DFT results

Gd3YO6 (R-3) (temperature: 300) was studied in Boltzmann equation in the hybrid HSE06, where its mean width of the phonons, as a share of their frequency, at 300 K by the Boltzmann equation in HSE06 equals 1.83 % and its share of the lattice thermal conductivity that is tunnelling between modes at 300 K by the Boltzmann equation in HSE06 equals 4.09 %.